{"formula": "LuSeCl", "sg": "#11", "xc": "PBE", "cell volume V (Z = 2) [Å³]": 202.4, "volume per atom [Å³]": 33.73}
{"formula": "Al₂PAs", "sg": "#160", "xc": "LDA", "cell volume V (hexagonal axes) [Å³]": 253.6, "number of atoms in the cell": 12, "volume per atom [Å³]": 21.14}
{"formula": "BiScSe₃", "sg": "#62", "xc": "r2SCAN", "cell volume V [Å³]": 544.4, "number of atoms in the cell": 20}
{"formula": "lanthanum aluminium oxide", "sg": "#156", "xc": "PBEsol", "cell volume V [Å³]": 65.27, "number of atoms in the cell": 5, "volume per atom [Å³]": 13.05}
{"formula": "TiNi₄S₄", "sg": "#121", "xc": "r2SCAN", "cell volume V (Z = 2) [Å³]": 278.9}
{"formula": "Hf₂NbIrO₈", "sg": "#35", "xc": "PBEsol", "cell volume V (24 atoms) [Å³]": 283.7}
{"formula": "Cr₄Mo₃WN₈", "sg": "#164", "xc": "PBE", "remark": "doubtful", "cell volume V [Å³]": 146.5, "number of formula units Z": 1}
{"formula": "RbBiS₂", "sg": "#15", "xc": "r²SCAN+rVV10", "cell volume V [Å³]": 514.7, "number of formula units Z": 4}
{"formula": "L12 LaPd₃", "sg": "#221", "xc": "rev-vdW-DF2", "cell volume V (Z = 1) [Å³]": 75.43}
{"formula": "AuInPd", "sg": "#216", "xc": "SevenNet-0 (machine-learned potential)", "cell volume V [Å³]": 258.5, "number of formula units Z": 4}
{"formula": "(H₃O)HgF₃", "sg": "#161", "xc": "r²SCAN+rVV10", "cell volume V (hexagonal axes) [Å³]": 457.4, "number of formula units Z": 6}
{"formula": "Ca2TaMoO6", "sg": "P21/c", "xc": "r²SCAN+U+rVV10", "cell volume V [Å³]": 243.0, "number of atoms in the cell": 20}
{"formula": "RbCdI₃", "sg": "#186", "xc": "PET-OMAD-S+D3(BJ) (machine-learned potential)", "cell volume V (10 atoms) [Å³]": 371.4}
{"formula": "Fe₂Pt₃Co₃", "sg": "#99", "xc": "PET-OMat-S (machine-learned potential)", "cell volume V [Å³]": 104.2, "number of atoms in the cell": 8}
{"formula": "MnCo₂Sn", "sg": "#225", "xc": "PBEsol", "cell volume V (16 atoms) [Å³]": 206.0}
{"formula": "Zn3WN4", "sg": "I-42m", "xc": "r2SCAN", "cell volume V [Å³]": 194.1, "number of formula units Z": 2, "volume per atom [Å³]": 12.13}
{"formula": "Pd5Pt6Zn", "sg": "Immm", "xc": "r2SCAN", "cell volume V [Å³]": 358.6, "number of atoms in the cell": 24, "volume per atom [Å³]": 14.94}
{"formula": "PbZnS₂", "sg": "#115", "xc": "PET-OMat-S (machine-learned potential)", "cell volume V (Z = 1) [Å³]": 109.0, "volume per atom [Å³]": 27.25}
{"formula": "Ta₃TiMo₅", "sg": "#8", "xc": "PET-OMat-S (machine-learned potential)", "cell volume V (Z = 2) [Å³]": 298.2, "volume per atom [Å³]": 16.56}
{"formula": "Ho₃SbS₆", "sg": "#146", "xc": "r²SCAN+rVV10", "cell volume V (hexagonal axes) [Å³]": 742.5, "number of atoms in the cell": 30}
{"formula": "delafossite copper scandium oxide", "sg": "#166", "xc": "r²SCAN+U", "cell volume V (hexagonal axes, 12 atoms) [Å³]": 153.0}
{"formula": "cubic perovskite KMgBr₃", "xc": "HSE06", "cell volume V [Å³]": 150.6, "number of atoms in the cell": 5, "volume per atom [Å³]": 30.12}
{"formula": "3R-copper(I) ferrite", "xc": "HSE06", "cell volume V (hexagonal axes, 12 atoms) [Å³]": 137.3, "volume per atom [Å³]": 11.44}
{"formula": "lithium tetrafluoroaurate", "sg": "#12", "xc": "r2SCAN", "cell volume V (Z = 2) [Å³]": 155.5}
{"formula": "TiTaFe₄Ge₂", "sg": "#123", "xc": "r2SCAN", "cell volume V [Å³]": 101.2, "number of formula units Z": 1}
{"formula": "rock-salt aluminium nitride", "xc": "PET-OMat-S (machine-learned potential)", "cell volume V (8 atoms) [Å³]": 67.34, "volume per atom [Å³]": 8.417}
{"formula": "YZn₄In", "sg": "#65", "xc": "r2SCAN", "cell volume V [Å³]": 219.1, "number of formula units Z": 2}
{"formula": "Ga₄SnS₇", "sg": "#7", "xc": "PBE", "cell volume V (24 atoms) [Å³]": 585.6, "volume per atom [Å³]": 24.40}
{"formula": "TaCoRh₂", "sg": "#123", "xc": "r2SCAN", "cell volume V [Å³]": 55.48, "number of formula units Z": 1}
{"formula": "Rh₆BeAs₄", "sg": "#187", "xc": "r2SCAN", "cell volume V (Z = 1) [Å³]": 166.2}
{"formula": "Nb2Co2In", "sg": "P4/mbm", "xc": "r2SCAN", "cell volume V [Å³]": 151.7, "number of atoms in the cell": 10}
{"formula": "elemental nitrogen", "sg": "#71", "xc": "r²SCAN+D3(BJ)", "remark": "doubtful: two programs disagree under rev-vdW-DF2", "cell volume V (4 atoms) [Å³]": 77.87}